First-principles data

formula  functional  remark  result
monolayer GaTe on HfTe2  r²SCAN+rVV10  -  unrelaxed work of separation 0.243 J/m²; spacing 3.607 Å; work function of the contact 4.885 eV; change of vacuum level on adding the sheet -0.108 eV
monolayer InSe on ZrSiS  r²SCAN+rVV10  -  unrelaxed work of separation 0.290 J/m²; spacing 3.09 Å; work function of the contact 4.83 eV; change of vacuum level on adding the sheet -0.0525 eV
Mg (0001)/ZrNCl monolayer  r²SCAN+rVV10  -  unrelaxed work of separation 0.240 J/m²; spacing 3.53 Å; work function of the contact 3.91 eV; change of vacuum level on adding the sheet 0.807 eV
monolayer WS2 on TiN(110)  r²SCAN+rVV10  -  unrelaxed work of separation 1.106 J/m²; spacing 2.548 Å; work function of the contact 3.070 eV; change of vacuum level on adding the sheet 1.091 eV
MoSi2 (110)/MoTe2 monolayer  r²SCAN+rVV10  -  unrelaxed work of separation 0.867 J/m²; spacing 2.853 Å; work function of the contact 4.181 eV
V (110)/Bi2Se3 monolayer  r²SCAN+rVV10  the sheet didn't stay whole  unrelaxed work of separation 4.56 J/m²; spacing 1.83 Å; work function of the contact 4.96 eV; change of vacuum level on adding the sheet 0.00230 eV
NiAl (110)/MoTe2 monolayer  r²SCAN+rVV10  -  unrelaxed work of separation 0.714 J/m²; spacing 2.68 Å; work function of the contact 4.89 eV; change of vacuum level on adding the sheet -0.663 eV
VS2/PdSe2 monolayer  r²SCAN+rVV10  -  unrelaxed work of separation 0.291 J/m²; spacing 3.11 Å; work function of the contact 5.67 eV; change of vacuum level on adding the sheet -0.294 eV
monolayer α-In2Se3 (octahedral In down) on Ni(100)  r²SCAN+rVV10  the sheet didn't stay whole  unrelaxed work of separation 4.705 J/m²; spacing 1.573 Å; work function of the contact 5.094 eV; change of vacuum level on adding the sheet -0.835 eV
Nb2CS2/TiS3 monolayer  r²SCAN+rVV10  -  unrelaxed work of separation 0.307 J/m²; spacing 3.41 Å; work function of the contact 5.78 eV; change of vacuum level on adding the sheet -0.218 eV
RhTe2/MoSSe monolayer (Se side down)  r²SCAN+rVV10  -  unrelaxed work of separation 0.316 J/m²; spacing 3.43 Å; work function of the contact 5.20 eV; change of vacuum level on adding the sheet 0.355 eV
Au (100)/PtSe2 monolayer  r²SCAN+rVV10  -  unrelaxed work of separation 0.884 J/m²; spacing 2.54 Å; work function of the contact 5.188 eV; change of vacuum level on adding the sheet -0.252 eV
Ir (110)/MoSe2 monolayer  r²SCAN+rVV10  -  unrelaxed work of separation 1.481 J/m²; spacing 2.327 Å; work function of the contact 4.964 eV
monolayer PdSe2 on TaC(100)  r²SCAN+rVV10  the sheet didn't stay whole  unrelaxed work of separation 1.35 J/m²; spacing 2.71 Å; work function of the contact 3.68 eV; change of vacuum level on adding the sheet 1.11 eV